Calculated properties

compound	space group	functional	result
BeSiN2	R3m, #160	r2SCAN	unit-cell volume (hexagonal axes) 100.8 Å³; number of atoms in the cell 12
BaSm2ZnO5	Pnma, #62	r²SCAN0	unit-cell volume 519.5 Å³; number of atoms in the cell 36